Calculated properties

Q: What does r2SCAN shifted to the HSE06 gap give for ScLi2Cl5 (Cmcm, No. 63)?
A: The refractive index extrapolated to infinite wavelength is 1.72, the high-frequency dielectric constant ε∞ is 2.95, the n(589 nm) is 1.75, the optical anisotropy Δn in the long-wavelength limit is 0.053, the refractive-index anisotropy at 589 nm is 0.059 and the Abbe number is 32.